Simulation summary

1T-CCl<sub>2</sub>Lu<sub>2</sub> by r²SCAN+rVV10 → magnetic moment per formula unit 0.00 μB
rhombohedral CuNi [R-3m] by hybrid DFT (HSE06) (remark: other calculations of this phase find no net moment) → M<sub>tot</sub> per f.u. 0.80 μ_B
trigonal Ba<sub>10</sub>CaSr<sub>6</sub> [P-31m] by DFT (r2SCAN) → net magnetic moment 0.00 μB/formula unit
monoclinic Cl<sub>4</sub>F<sub>4</sub>Ge<sub>3</sub> [C2] by r²SCAN+rVV10 → magnetic moment 0.00 μB/formula unit
orthorhombic Ag<sub>2</sub>O<sub>3</sub> [Fdd2] by r²SCAN+rVV10 → total magnetic moment 0.00 μB/formula unit
Zn2Br7Cl [C2/c] by r²SCAN+rVV10 → total magnetic moment 0.00 μB/formula unit
rhombohedral GaO<sub>3</sub>V [R-3] by DFT (PBEsol) (remark: other calculations of this phase find no net moment) → magnetic moment 2.0 μB per formula unit
tetragonal Ge<sub>4</sub>MgNi<sub>15</sub> [P4/mmm] by DFT (r2SCAN) (remark: the magnetic order is undecided) → total spin moment per formula unit 2.53 μB
orthorhombic As<sub>2</sub>Cs<sub>2</sub>V [Ibam] by r²SCAN+rVV10 (remark: the magnetic order is undecided) → total spin moment per formula unit 0.00 μB
orthorhombic CsFe<sub>2</sub>HO<sub>4</sub> [Ama2] by DFT (PBE) → magnetic moment per formula unit 0.00 μB
cubic PdSbTi<sub>6</sub> [Pm-3] by DFT (r2SCAN) → net magnetic moment 0.00 μB/formula unit
CrFe4B2Si [I4/mcm] by DFT (PBE) → magnetic moment per formula unit 6.12 μB
NaKCsPO4 [No. 198] by DFT (r2SCAN) → M<sub>tot</sub> per f.u. 0.00 μ_B
orthorhombic GeRhTh [Pnma] by DFT (r2SCAN) → net magnetic moment 0.00 μB/formula unit
rhombohedral AgBaPt<sub>2</sub> [R-3m] by DFT (r2SCAN) → net moment per formula unit 0.00 μB
tetragonal O<sub>2</sub>Tl<sub>3</sub>Y<sub>6</sub> [I4/mmm] by r²SCAN+rVV10 → total magnetic moment 0.00 μB/formula unit
orthorhombic N<sub>5</sub>Sc<sub>4</sub>Ta [Immm] by DFT (r2SCAN) → total spin moment per formula unit 0.00 μB
Mn2TiRuO6 [P1] by r²SCAN+U → total magnetic moment 8.0 μB/formula unit
rhombohedral Li<sub>4</sub>N<sub>8</sub>NpTa<sub>3</sub> [R-3m] by DFT (r2SCAN) → magnetic moment 2.00 μB per formula unit
CaY4Zn5 [P4/mmm] by DFT (r2SCAN) → total magnetic moment per formula unit 0.00 μB
trigonal AlFeNP [P3m1] by hybrid DFT (HSE06) (remark: not the ground state) → total spin moment 4.67 μB/formula unit
SrPbLuSbO6 [R3] by DFT (r2SCAN) → magnetic moment 0.00 μB/formula unit
rhombohedral S<sub>2</sub>V [R3m] by r²SCAN+D3(BJ) (remark: other calculations of this phase find no net moment) → magnetic moment 0.97 μB/formula unit
tetragonal Cd<sub>4</sub>MnTe<sub>5</sub> [I-4] by DFT (r2SCAN) → total magnetic moment per formula unit 0.00 μB